Q: What does HSE06+D3 give for rhombohedral bismuth ferrite (remark: in its own antiferromagnetic order)?
A: The total magnetic moment per formula unit is 0.00 μB.

Q: What does AM05 give for monoclinic Co2Ni3 (space group C2/m, monoclinic)?
A: The total spin moment is 5.16 μB per formula unit.

Q: What does r²SCAN+rVV10 give for monoclinic BrI2V (space group C2/m, monoclinic) (remark: the magnetic order is undecided)?
A: The total spin moment is 2.0 μB per formula unit.

Q: What does r²SCAN+rVV10 give for orthorhombic CdHgTe2 (space group Ibam, orthorhombic)?
A: The magnetic moment per formula unit is 0.00 μB.